Q: What does r2SCAN give for hexagonal Re3N [P-6m2, no. 187]?
A: The unit cell volume is 48.86 Å³ and the number of atoms in the cell is 4.

Task: estimate the r2SCAN result for monoclinic BiBO3 [P2_1/c, no. 14].
Answer: unit cell volume 287.4 Å³ and number of atoms in the cell 20